Computed values

With HSE06 + SOC, we obtain for electron carriers in Li2P2S6 [C2/m] a Seebeck coefficient at 300 K (doping 1e+18 per cm³) of -575 μV/K, a Seebeck coefficient at 300 K (doping 1e+19 per cm³) of -378 μV/K, a Seebeck coefficient at 300 K (doping 1e+20 per cm³) of -188 μV/K and a Seebeck coefficient at 300 K (doping 1e+21 per cm³) of -61 μV/K. With r2SCAN + SOC, we obtain for electron carriers in PtMgSr3O6 [R-3c] (remark: The electrons are so heavy that they may hop rather than move in bands, which the calculation assumes) a Seebeck coefficient at 300 K (doping 1e+18 per cm³) of -794 μV/K, a Seebeck coefficient at 300 K (doping 1e+19 per cm³) of -595 μV/K, a Seebeck coefficient at 300 K (doping 1e+20 per cm³) of -398 μV/K and a Seebeck coefficient at 300 K (doping 1e+21 per cm³) of -209 μV/K. Calculations on free holes in Al2Te5 [C2/m] with r2SCAN + SOC (remark: The undoped crystal's own electrons and holes change the coefficient by 10 μV/K or more up to 10¹⁸ per cm³ at 900 K, and the second set's often at heavier doping and lower temperature too. Those values hang on the gap, and on giving electrons and holes the same relaxation time. r2SCAN usually makes a gap too narrow. HSE06 gives these bands a gap of 1.38 eV) yield a Seebeck coefficient at 300 K (doping 1e+18 per cm³) of 552 μV/K, a Seebeck coefficient at 300 K (doping 1e+19 per cm³) of 355 μV/K, a Seebeck coefficient at 300 K (doping 1e+20 per cm³) of 172 μV/K and a Seebeck coefficient at 300 K (doping 1e+21 per cm³) of 54 μV/K. Calculations on free holes in ErRbS2 [R-3m] with DFT-HSE06 yield a Seebeck coefficient at 300 K (doping 1e+18 per cm³) of 564 μV/K, a Seebeck coefficient at 300 K (doping 1e+19 per cm³) of 367 μV/K, a Seebeck coefficient at 300 K (doping 1e+20 per cm³) of 182 μV/K and a Seebeck coefficient at 300 K (doping 1e+21 per cm³) of 41 μV/K. With r2SCAN + SOC, we obtain for electron carriers in nitratine (sodium nitrate) [R-3c] a Seebeck coefficient at 300 K (doping 1e+18 per cm³) of -630 μV/K, a Seebeck coefficient at 300 K (doping 1e+19 per cm³) of -432 μV/K, a Seebeck coefficient at 300 K (doping 1e+20 per cm³) of -238 μV/K and a Seebeck coefficient at 300 K (doping 1e+21 per cm³) of -77 μV/K. Calculations on electron carriers in tetragonal scheelite bismuth vanadate [I4_1/a] with r2SCAN + SOC yield a Seebeck coefficient at 300 K (doping 1e+18 per cm³) of -679 μV/K, a Seebeck coefficient at 300 K (doping 1e+19 per cm³) of -480 μV/K, a Seebeck coefficient at 300 K (doping 1e+20 per cm³) of -284 μV/K and a Seebeck coefficient at 300 K (doping 1e+21 per cm³) of -101 μV/K. Calculations on free holes in Ca2Ba3Si2N6 [C2/c] with HSE06 + SOC yield a Seebeck coefficient at 300 K (doping 1e+18 per cm³) of 587 μV/K, a Seebeck coefficient at 300 K (doping 1e+19 per cm³) of 389 μV/K and a Seebeck coefficient at 300 K (doping 1e+20 per cm³) of 196 μV/K. With HSE06 + SOC, we obtain for free holes in ScCuCaSeS2 [Cmcm] a Seebeck coefficient at 300 K (doping 1e+18 per cm³) of 494 μV/K, a Seebeck coefficient at 300 K (doping 1e+19 per cm³) of 301 μV/K, a Seebeck coefficient at 300 K (doping 1e+20 per cm³) of 144 μV/K and a Seebeck coefficient at 300 K (doping 1e+21 per cm³) of 55 μV/K. Calculations on electrons in CsRb2PdF5 [P4/mbm] with HSE06 + SOC (remark: The electrons are so heavy that they may hop rather than move in bands, which the calculation assumes) yield a Seebeck coefficient at 300 K (doping 1e+18 per cm³) of -796 μV/K, a Seebeck coefficient at 300 K (doping 1e+19 per cm³) of -598 μV/K, a Seebeck coefficient at 300 K (doping 1e+20 per cm³) of -399 μV/K and a Seebeck coefficient at 300 K (doping 1e+21 per cm³) of -194 μV/K. Calculations on electron carriers in Bi4Mg5Ca [P-3m1] with r2SCAN + SOC (remark: The undoped crystal's own electrons and holes change the coefficient by 10 μV/K or more up to 10¹⁹ per cm³ at 300 K, up to 10²⁰ at 600 K and up to 10²⁰ at 900 K, and the second set's often at heavier doping and lower temperature too. Those values hang on the gap, and on giving electrons and holes the same relaxation time. r2SCAN usually makes a gap too narrow. HSE06 gives these bands no gap) yield a Seebeck coefficient at 300 K (doping 1e+18 per cm³) of -74 μV/K, a Seebeck coefficient at 300 K (doping 1e+19 per cm³) of -179 μV/K, a Seebeck coefficient at 300 K (doping 1e+20 per cm³) of -130 μV/K and a Seebeck coefficient at 300 K (doping 1e+21 per cm³) of -18 μV/K. Calculations on free holes in ZrP2O6F2 [P-3m1] with r2SCAN + SOC yield a Seebeck coefficient at 300 K (doping 1e+18 per cm³) of 652 μV/K, a Seebeck coefficient at 300 K (doping 1e+19 per cm³) of 454 μV/K, a Seebeck coefficient at 300 K (doping 1e+20 per cm³) of 258 μV/K and a Seebeck coefficient at 300 K (doping 1e+21 per cm³) of 78 μV/K. With r2SCAN + SOC, we obtain for electron carriers in CaBaGe [Pnma] (remark: The undoped crystal's own electrons and holes change the coefficient by 10 μV/K or more up to 10¹⁸ per cm³ at 600 K and up to 10¹⁹ at 900 K, and the second set's often at heavier doping and lower temperature too. Those values hang on the gap, and on giving electrons and holes the same relaxation time. r2SCAN usually makes a gap too narrow. HSE06 gives these bands a gap of 0.68 eV) a Seebeck coefficient at 300 K (doping 1e+18 per cm³) of -365 μV/K, a Seebeck coefficient at 300 K (doping 1e+19 per cm³) of -180 μV/K, a Seebeck coefficient at 300 K (doping 1e+20 per cm³) of -63 μV/K and a Seebeck coefficient at 300 K (doping 1e+21 per cm³) of -28 μV/K. With r2SCAN + SOC, we obtain for free holes in Sr3BO3As [P6_3/mmc] a Seebeck coefficient at 300 K (doping 1e+18 per cm³) of 693 μV/K, a Seebeck coefficient at 300 K (doping 1e+19 per cm³) of 494 μV/K, a Seebeck coefficient at 300 K (doping 1e+20 per cm³) of 295 μV/K and a Seebeck coefficient at 300 K (doping 1e+21 per cm³) of 94 μV/K. Calculations on electron carriers in tetragonal Ruddlesden-Popper Hf2Sr3O7 with r2SCAN + SOC yield a Seebeck coefficient at 300 K (doping 1e+18 per cm³) of -476 μV/K, a Seebeck coefficient at 300 K (doping 1e+19 per cm³) of -279 μV/K, a Seebeck coefficient at 300 K (doping 1e+20 per cm³) of -95 μV/K and a Seebeck coefficient at 300 K (doping 1e+21 per cm³) of -23 μV/K. Calculations on free holes in yttrium nitride [P6_3/mmc] with HSE06 + SOC yield a Seebeck coefficient at 300 K (doping 1e+18 per cm³) of 416 μV/K, a Seebeck coefficient at 300 K (doping 1e+19 per cm³) of 224 μV/K, a Seebeck coefficient at 300 K (doping 1e+20 per cm³) of 76 μV/K and a Seebeck coefficient at 300 K (doping 1e+21 per cm³) of 37 μV/K. Calculations on free holes in half-Heusler PdScSb with r2SCAN + SOC (remark: The undoped crystal's own electrons and holes change the coefficient by 10 μV/K or more up to 10¹⁸ per cm³ at 300 K, up to 10¹⁹ at 600 K and up to 10²⁰ at 900 K, and the second set's often at heavier doping and lower temperature too. Those values hang on the gap, and on giving electrons and holes the same relaxation time. HSE06 gives these bands a gap of 0.40 eV) yield a Seebeck coefficient at 300 K (doping 1e+18 per cm³) of 418 μV/K, a Seebeck coefficient at 300 K (doping 1e+19 per cm³) of 252 μV/K, a Seebeck coefficient at 300 K (doping 1e+20 per cm³) of 100 μV/K and a Seebeck coefficient at 300 K (doping 1e+21 per cm³) of 32 μV/K. Calculations on free holes in Ge4Se3S [Pmn2_1] with r2SCAN + SOC (remark: The undoped crystal's own electrons and holes change the coefficient by 10 μV/K or more up to 10¹⁸ per cm³ at 900 K, and the second set's often at heavier doping and lower temperature too. Those values hang on the gap, and on giving electrons and holes the same relaxation time. r2SCAN usually makes a gap too narrow. HSE06 gives these bands a gap of 1.11 eV) yield a Seebeck coefficient at 300 K (doping 1e+18 per cm³) of 540 μV/K, a Seebeck coefficient at 300 K (doping 1e+19 per cm³) of 344 μV/K, a Seebeck coefficient at 300 K (doping 1e+20 per cm³) of 160 μV/K and a Seebeck coefficient at 300 K (doping 1e+21 per cm³) of 57 μV/K. With r2SCAN + SOC, we obtain for electron carriers in lisiguangite (PtCuBiS3) (remark: The undoped crystal's own electrons and holes change the coefficient by 10 μV/K or more up to 10¹⁹ per cm³ at 600 K and up to 10²⁰ at 900 K, and the second set's often at heavier doping and lower temperature too. Those values hang on the gap, and on giving electrons and holes the same relaxation time. r2SCAN usually makes a gap too narrow) a Seebeck coefficient at 300 K (doping 1e+18 per cm³) of -486 μV/K, a Seebeck coefficient at 300 K (doping 1e+19 per cm³) of -290 μV/K, a Seebeck coefficient at 300 K (doping 1e+20 per cm³) of -118 μV/K and a Seebeck coefficient at 300 K (doping 1e+21 per cm³) of -62 μV/K. Calculations on holes in Ag6TaVS8 [P-4m2] with r2SCAN + SOC (remark: The undoped crystal's own electrons and holes change the coefficient by 10 μV/K or more up to 10¹⁸ per cm³ at 900 K, and the second set's often at heavier doping and lower temperature too. Those values hang on the gap, and on giving electrons and holes the same relaxation time. r2SCAN usually makes a gap too narrow. HSE06 gives these bands a gap of 1.84 eV) yield a Seebeck coefficient at 300 K (doping 1e+18 per cm³) of 539 μV/K, a Seebeck coefficient at 300 K (doping 1e+19 per cm³) of 348 μV/K, a Seebeck coefficient at 300 K (doping 1e+20 per cm³) of 192 μV/K and a Seebeck coefficient at 300 K (doping 1e+21 per cm³) of 75 μV/K. With HSE06 + SOC, we obtain for free holes in BeMgTe2 [I-42d] a Seebeck coefficient at 300 K (doping 1e+18 per cm³) of 476 μV/K, a Seebeck coefficient at 300 K (doping 1e+19 per cm³) of 285 μV/K, a Seebeck coefficient at 300 K (doping 1e+20 per cm³) of 123 μV/K and a Seebeck coefficient at 300 K (doping 1e+21 per cm³) of 36 μV/K. With HSE06 + SOC, we obtain for free holes in beta-potassium ditelluride [P6_3/mmc] a Seebeck coefficient at 300 K (doping 1e+18 per cm³) of 436 μV/K, a Seebeck coefficient at 300 K (doping 1e+19 per cm³) of 244 μV/K and a Seebeck coefficient at 300 K (doping 1e+20 per cm³) of 90 μV/K.